Formula; Space group; Theory; Energy relative to the 1T phase [meV per atom]
cubic hafnium disulfide (HfS2); Pa-3; r2SCAN+D3(BJ); 260.9